First-principles data

With DFT-r2SCAN, we obtain for rhombohedral Sr3CaRhO6 in R-3c, #167 a phonon contribution to the Helmholtz free energy (T = 50 K) of 53 meV/atom, a phonon contribution to the Helmholtz free energy (T = 100 K) of 52 meV/atom, a phonon contribution to the Helmholtz free energy (T = 200 K) of 41 meV/atom, a phonon contribution to the Helmholtz free energy (T = 298 K) of 22 meV/atom, a phonon contribution to the Helmholtz free energy (T = 600 K) of -76 meV/atom and a phonon contribution to the Helmholtz free energy (T = 1000 K) of -263 meV/atom.

With DFT-r2SCAN, we obtain for triclinic Ca2AgCuF8 in P-1, #2 a phonon contribution to the Helmholtz free energy (T = 50 K) of 47 meV/atom, a phonon contribution to the Helmholtz free energy (T = 100 K) of 44 meV/atom, a phonon contribution to the Helmholtz free energy (T = 200 K) of 32 meV/atom, a phonon contribution to the Helmholtz free energy (T = 298 K) of 10 meV/atom, a phonon contribution to the Helmholtz free energy (T = 600 K) of -98 meV/atom and a phonon contribution to the Helmholtz free energy (T = 1000 K) of -298 meV/atom.

With DFT-r2SCAN, we obtain for orthorhombic Sc4As3Te in Cmmm, #65 a phonon contribution to the Helmholtz free energy (T = 50 K) of 32 meV/atom, a phonon contribution to the Helmholtz free energy (T = 100 K) of 29 meV/atom, a phonon contribution to the Helmholtz free energy (T = 200 K) of 12 meV/atom, a phonon contribution to the Helmholtz free energy (T = 298 K) of -17 meV/atom, a phonon contribution to the Helmholtz free energy (T = 600 K) of -146 meV/atom and a phonon contribution to the Helmholtz free energy (T = 1000 K) of -376 meV/atom.

Calculations on cubic ZrAuIn in F-43m, #216 with DFT-r2SCAN yield a phonon contribution to the Helmholtz free energy (T = 50 K) of 25 meV/atom, a phonon contribution to the Helmholtz free energy (T = 100 K) of 20 meV/atom, a phonon contribution to the Helmholtz free energy (T = 200 K) of -2 meV/atom, a phonon contribution to the Helmholtz free energy (T = 298 K) of -36 meV/atom, a phonon contribution to the Helmholtz free energy (T = 600 K) of -184 meV/atom and a phonon contribution to the Helmholtz free energy (T = 1000 K) of -439 meV/atom.

Calculations on trigonal Ag2GaAlO4 in P-3m1, #164 with DFT-r2SCAN yield a phonon contribution to the Helmholtz free energy (T = 50 K) of 66 meV/atom, a phonon contribution to the Helmholtz free energy (T = 100 K) of 64 meV/atom, a phonon contribution to the Helmholtz free energy (T = 200 K) of 55 meV/atom, a phonon contribution to the Helmholtz free energy (T = 298 K) of 38 meV/atom, a phonon contribution to the Helmholtz free energy (T = 600 K) of -49 meV/atom and a phonon contribution to the Helmholtz free energy (T = 1000 K) of -221 meV/atom.

Calculations on MgTi2O5 in Cmcm with DFT-r2SCAN yield a phonon contribution to the Helmholtz free energy (T = 50 K) of 74 meV/atom, a phonon contribution to the Helmholtz free energy (T = 100 K) of 73 meV/atom, a phonon contribution to the Helmholtz free energy (T = 200 K) of 65 meV/atom, a phonon contribution to the Helmholtz free energy (T = 298 K) of 51 meV/atom, a phonon contribution to the Helmholtz free energy (T = 600 K) of -29 meV/atom and a phonon contribution to the Helmholtz free energy (T = 1000 K) of -189 meV/atom.

Calculations on hexagonal Eu2PdSi3 in P6/mmm, #191 with DFT-r2SCAN yield a phonon contribution to the Helmholtz free energy (T = 50 K) of 34 meV/atom, a phonon contribution to the Helmholtz free energy (T = 100 K) of 30 meV/atom, a phonon contribution to the Helmholtz free energy (T = 200 K) of 11 meV/atom, a phonon contribution to the Helmholtz free energy (T = 298 K) of -19 meV/atom, a phonon contribution to the Helmholtz free energy (T = 600 K) of -151 meV/atom and a phonon contribution to the Helmholtz free energy (T = 1000 K) of -386 meV/atom.

With r²SCAN+rVV10, we obtain for monoclinic VTe2 in C2/m, #12 a phonon contribution to the Helmholtz free energy (T = 50 K) of 23 meV/atom, a phonon contribution to the Helmholtz free energy (T = 100 K) of 18 meV/atom, a phonon contribution to the Helmholtz free energy (T = 200 K) of -7 meV/atom, a phonon contribution to the Helmholtz free energy (T = 298 K) of -43 meV/atom, a phonon contribution to the Helmholtz free energy (T = 600 K) of -198 meV/atom and a phonon contribution to the Helmholtz free energy (T = 1000 K) of -463 meV/atom.

With DFT-r2SCAN, we obtain for orthorhombic La4N2S3 in Pnnm, #58 a phonon contribution to the Helmholtz free energy (T = 50 K) of 39 meV/atom, a phonon contribution to the Helmholtz free energy (T = 100 K) of 35 meV/atom, a phonon contribution to the Helmholtz free energy (T = 200 K) of 19 meV/atom, a phonon contribution to the Helmholtz free energy (T = 298 K) of -8 meV/atom, a phonon contribution to the Helmholtz free energy (T = 600 K) of -132 meV/atom and a phonon contribution to the Helmholtz free energy (T = 1000 K) of -354 meV/atom.

With r²SCAN+rVV10, we obtain for BaTeSe in Cc a phonon contribution to the Helmholtz free energy (T = 50 K) of 15 meV/atom, a phonon contribution to the Helmholtz free energy (T = 100 K) of 6 meV/atom, a phonon contribution to the Helmholtz free energy (T = 200 K) of -27 meV/atom, a phonon contribution to the Helmholtz free energy (T = 298 K) of -72 meV/atom, a phonon contribution to the Helmholtz free energy (T = 600 K) of -255 meV/atom and a phonon contribution to the Helmholtz free energy (T = 1000 K) of -558 meV/atom.

With r²SCAN+rVV10, we obtain for rhombohedral NaTbSe2 in R-3m, #166 a phonon contribution to the Helmholtz free energy (T = 50 K) of 24 meV/atom, a phonon contribution to the Helmholtz free energy (T = 100 K) of 19 meV/atom, a phonon contribution to the Helmholtz free energy (T = 200 K) of -4 meV/atom, a phonon contribution to the Helmholtz free energy (T = 298 K) of -39 meV/atom, a phonon contribution to the Helmholtz free energy (T = 600 K) of -188 meV/atom and a phonon contribution to the Helmholtz free energy (T = 1000 K) of -447 meV/atom.